Computed values

Calculations on GdMgAg2 [Fm-3m] with r²SCAN yield a volume per atom of 22 Å^3/atom.
Calculations on Sc2Ru4Ga3 [C2/m] with r²SCAN yield a CIELAB lightness of 76, an a* (CIELAB colour) of 0.00, a CIELAB yellow-blue coordinate b* of 1 and a chroma (C*$_{ab}$) of 1.